formula  space group  method  result
Ga8P2As4BiSb  #121  GFN1-xTB (tight binding)  unit cell volume (Z = 2) 821.1 Å³
NiRh2Ir3  C2/c  r2SCAN meta-GGA  unit cell volume (Z = 4) 325.4 Å³
CuAgCd2Ga2Se6  #1  DFT-LDA  volume of the conventional unit cell 289.0 Å³; number of formula units Z 1
Chevrel-phase BaMo6S8  -  r2SCAN meta-GGA  unit cell volume (hexagonal axes) 900.5 Å³; number of formula units Z 3; volume per atom 20.01 Å³
CaZn2Al2  P4/nmm  GGA-PBEsol  conventional cell volume 188.6 Å³; number of atoms in the cell 10; volume per atom 18.86 Å³
SnGe2Si5  #121  AM05  unit cell volume 358.7 Å³; number of atoms in the cell 16
Na2HgO2 (sodium mercury oxide)  #139  r²SCAN+rVV10  unit-cell volume 149.5 Å³; number of atoms in the cell 10
LiTlZr2S4 (lithium thallium zirconium sulfide)  #166  r2SCAN meta-GGA  cell volume (hexagonal axes, Z = 3) 503.5 Å³
ZrW4Mo5 intermetallic  #123  PET-MAD-S 1.6 (machine-learned potential)  volume of the conventional unit cell 164.5 Å³; number of atoms in the cell 10
KGeF3  #62  r2SCAN meta-GGA  unit cell volume 368.2 Å³; number of formula units Z 4
Hf3Co2RuSn3 intermetallic  #189  r2SCAN meta-GGA  volume of the conventional unit cell (9 atoms) 160.3 Å³
cubic perovskite CaSnO3  -  GGA-PBEsol  unit-cell volume (5 atoms) 65.13 Å³
Ag2Cu2O3 (silver copper oxide)  #141  SevenNet-l3i5 (machine-learned potential)  unit cell volume 385.9 Å³; number of atoms in the cell 28
LaPtNi intermetallic  #74  r²SCAN+SOC  cell volume (12 atoms) 218.3 Å³
YCoSi  I4/mmm  r2SCAN meta-GGA  unit cell volume (Z = 4) 214.0 Å³
Hf4Ti2SiGe3  Cm  MACE-MPA-0 (machine-learned potential)  cell volume 359.3 Å³; number of atoms in the cell 20; volume per atom 17.97 Å³